DFT results

Calculations on Co2 Ir1 Ta2 in P4/mbm, tetragonal with DFT (PBEsol) yield a conventional cell volume of 136.5 Å³ and a number of atoms in the cell of 10.

With PET-OMat-S (machine-learned potential), we obtain for Cd2 Se1 Te1 in P6_3mc, hexagonal a conventional cell volume of 264.5 Å³ and a number of formula units Z of 2.

Calculations on Au1 Ni1 Pb2 in P-3m1, trigonal with OFR2 yield a conventional cell volume (Z = 1) of 85.52 Å³ and a volume per atom of 21.38 Å³.

With r2SCAN meta-GGA, we obtain for Al2 Ca1 Pd1 Pt1 in P4/nmm, tetragonal a conventional cell volume of 187.4 Å³ and a number of formula units Z of 2.

With HSE06 hybrid DFT, we obtain for Mn2 S3 Te1 Zn2 in Pm, monoclinic a conventional cell volume of 180.2 Å³, a number of formula units Z of 1 and a volume per atom of 22.52 Å³.

Calculations on Ag2 B1 Ga1 S3 Se1 in P1, triclinic with r2SCAN meta-GGA yield a conventional cell volume (Z = 1) of 155.7 Å³.

With BEEF-vdW, we obtain for HfPdAu in I4mm a conventional cell volume (Z = 2) of 108.7 Å³ and a volume per atom of 18.12 Å³.

With DFT-LDA, we obtain for S1 Se1 Zr1 in P2_1/m, monoclinic a conventional cell volume of 134.0 Å³ and a number of atoms in the cell of 6.

With MACE-MPA-0+D3(BJ) (machine-learned potential), we obtain for Ag1 Ba1 Lu1 S3 in Cmcm, orthorhombic a conventional cell volume (24 atoms) of 548.2 Å³.

Calculations on O3 Ru1 Sr1 in P2_1/m, monoclinic with DFT (PBEsol) yield a conventional cell volume (10 atoms) of 123.0 Å³.

With r2SCAN+rVV10, we obtain for C1 O6 Sn1 Zn2 in P1, triclinic a conventional cell volume (80 atoms) of 841.6 Å³.

With DFT (PBE), we obtain for Si3GeN4O2 in P1 a conventional cell volume of 126.5 Å³ and a number of formula units Z of 1.